Formula & Symmetry & Method & Result \\
\hline
V$_3$CrC$_4$ & No. 123 & GFN1-xTB (tight binding) & cell volume V 66.06 Å³; number of atoms in the cell 8 \\
Ru$_2$Si & No. 189 & PET-OMat-S (machine-learned potential) & cell volume V (9 atoms) 122.7 Å³ \\
NbZrGe$_2$O$_8$ & No. 25 & PBE+D3(BJ) & cell volume V 128.6 Å³; number of atoms in the cell 12; volume per atom 10.72 Å³ \\
GeZrCSn & No. 160 & DFT (LDA) & cell volume V (hexagonal axes, 12 atoms) 247.7 Å³ \\
Zr$_3$Ru$_3$VSi$_2$ & No. 189 & DFT-PBE & cell volume V 146.8 Å³; number of formula units Z 1; volume per atom 16.31 Å³ \\
Co$_4$Be$_3$Al & No. 229 & DFT (r2SCAN) & cell volume V (Z = 2) 148.8 Å³ \\
B2 TiRu & No. 221 & DFT-PBE & cell volume V (2 atoms) 29.24 Å³; volume per atom 14.62 Å³ \\
Ca2RuPt3Si4 & P-4m2 & DFT (r2SCAN) & cell volume V 170.9 Å³; number of atoms in the cell 10 \\
Cs$_4$K$_2$Rb$_2$Se$_3$S & No. 42 & hybrid DFT (HSE06) & cell volume V 2154 Å³; number of formula units Z 4; volume per atom 44.87 Å³ \\
Ge3Si & P63mc & GFN1-xTB (tight binding) & cell volume V 189.7 Å³; number of formula units Z 2 \\
SrCaZnAs2 & Cmc21 & r²SCAN+D4 & cell volume V 495.9 Å³; number of formula units Z 4 \\
Al2Sc3N5 & Immm & PET-OMat-S+D3(BJ) (machine-learned potential) & cell volume V 201.6 Å³; number of formula units Z 2 \\
Sc$_3$Ag & No. 140 & DFT (r2SCAN) & cell volume V (16 atoms) 354.1 Å³ \\
ordered TiS$_{1.25}$Se$_{0.75}$ & No. 6 & BEEF-vdW & cell volume V (12 atoms) 264.6 Å³ \\
HfNbSe$_4$ & No. 164 & vdW-DF3-opt2 & cell volume V (Z = 2) 276.0 Å³ \\
Pt$_7$Al$_3$ & No. 12 & DFT (r2SCAN) & cell volume V 294.3 Å³; number of atoms in the cell 20 \\